Computed values

A substitutional Si impurity at the Ga site in Cu3 Ga2 Y1 [P63/mmc, no. 194] (1 in 12) was studied in SG4, where its electronic density of states near the Fermi level (within about 0.4 eV) equals 0.426 states/eV per atom.
Within r2SCAN+SOC, Nb5 S6 Ta1 [P-31m, no. 162] (+3% biaxial strain in the (0001) plane, other dimensions held) is found to have an electronic density of states near the Fermi level (within about 0.4 eV) of 0.637 states/eV per atom, an E_strain of 32.52 meV atom⁻¹ and an average in-plane stress (tensile positive) of 10.54 GPa.
Within vdW-DF2, In substituting for Si in Rh5Ge2Si [Pbam] (1 in 4) is found to have an electronic density of states near the Fermi level (within about 0.4 eV) of 0.538 states/eV per atom.
A neutral Al monovacancy in Al2 Sb1 Zr5 [Fmmm, no. 69] (32-atom cell) was studied in r2SCAN (remark: doubtful: the average over energy may be far from the value at the Fermi level itself, and can even change the other way), where its electronic density of states near the Fermi level (within about 0.4 eV) equals 0.982 states/eV per atom.
Cu3 In1 [Pm-3m, no. 221] was studied in LDA, where its electronic density of states near the Fermi level (within about 0.4 eV) equals 0.292 states/eV per atom.
Within HSE06, Ir3 Ru13 [P4/mmm, no. 123] is found to have an electronic density of states near the Fermi level (within about 0.4 eV) of 0.740 states/eV per atom, a spin polarization near EF of -6.66 % and a maximum site-projected spin moment of 1.095 μ_B.
Within HSE12s, S1 Sb1 Sc2 [R-3m, no. 166] is found to have an electronic density of states near the Fermi level (within about 0.4 eV) of 0.356 states/eV per atom.
Within r2SCAN, Pb1 Pd8 Zn2 [C2/m, no. 12] is found to have an electronic density of states near the Fermi level (within about 0.4 eV) of 0.470 states/eV per atom.
Within mBEEF, Ca4La4IrRu [I4/mmm] is found to have an electronic density of states near the Fermi level (within about 0.4 eV) of 0.908 states/eV per atom.
Within r2SCAN, Co1 Pt12 Re3 [P4/mmm, no. 123] is found to have an electronic density of states near the Fermi level (within about 0.4 eV) of 0.952 states/eV per atom, a spin polarization near EF of -1.47 % and a maximum site-projected spin moment of 2.103 μ_B.
Within LDA, PtCu15 [P-6m2] is found to have an electronic density of states near the Fermi level (within about 0.4 eV) of 0.351 states/eV per atom.
Within BEEF-vdW, Co20 Fe1 Mn1 Ni2 [Amm2, no. 38] is found to have an electronic density of states near the Fermi level (within about 0.4 eV) of 1.110 states/eV per atom, a spin polarization near EF of -38.97 % and a maximum site-projected spin moment of 2.254 μ_B.
Within r2SCAN, Ba2 Ge1 Mg4 Si3 Sr2 [I4mm, no. 107] is found to have an electronic density of states near the Fermi level (within about 0.4 eV) of 0.096 states/eV per atom, a maximum zone-centre vibrational frequency of the computational cell of 292.9 cm⁻¹ and an E_mix (ref. BaSrMg2Si2 and BaSrMg2Ge2, both P4mm) of -0.398 meV atom⁻¹.
MoWIrCu [F222] was studied in r2SCAN+SOC, where its electronic density of states near the Fermi level (within about 0.4 eV) equals 0.858 states/eV per atom and its E_mix (ref. W2IrCu and Mo2IrCu, both I4/mmm) equals -3.546 meV atom⁻¹.
Sn2S3 [C2/m] was studied in rVV10, where its electronic density of states near the Fermi level (within about 0.4 eV) equals 0.454 states/eV per atom and its maximum zone-centre vibrational frequency of the computational cell equals 269.0 cm⁻¹.
Within PBEsol, Pt1 Rh1 Si1 [F-43m, no. 216] is found to have an electronic density of states near the Fermi level (within about 0.4 eV) of 0.329 states/eV per atom.
Within r2SCAN, a substitutional Sn impurity at the Ta site in Mo3 Ta1 W2 [P4/mmm, no. 123] (1 in 4) is found to have an electronic density of states near the Fermi level (within about 0.4 eV) of 0.517 states/eV per atom.
In6 Rh5 [Immm, no. 71] was studied in r2SCAN+SOC, where its electronic density of states near the Fermi level (within about 0.4 eV) equals 0.398 states/eV per atom.
Within LDA (VWN), Fe1 Mg4 Nb4 Ni4 Ru3 [P-43m, no. 215] is found to have an electronic density of states near the Fermi level (within about 0.4 eV) of 0.785 states/eV per atom.
Within r2SCAN, a neutral V vacancy in ZrTi2VN4 [F222] (32-atom cell) is found to have an electronic density of states near the Fermi level (within about 0.4 eV) of 0.361 states/eV per atom, a spin polarization near EF of -3.68 %, a net spin magnetic moment per cell of 1.464 μ_B and a maximum site-projected spin moment of 1.711 μ_B.
Within vdW-DF-cx, Mo3 Se8 V1 [Pmm2, no. 25] is found to have an electronic density of states near the Fermi level (within about 0.4 eV) of 0.364 states/eV per atom.
Within r2SCAN, Ge1 Ir1 V6 [Pm-3, no. 200] is found to have an electronic density of states near the Fermi level (within about 0.4 eV) of 0.947 states/eV per atom.
A neutral W interstitial in C3 W4 [R-3m, no. 166] (28-atom cell) was studied in r2SCAN, where its electronic density of states near the Fermi level (within about 0.4 eV) equals 0.423 states/eV per atom.
Within HSE06, B12 Ti1 [Fm-3m, no. 225] (on the lattice of HfB12) is found to have an electronic density of states near the Fermi level (within about 0.4 eV) of 0.110 states/eV per atom.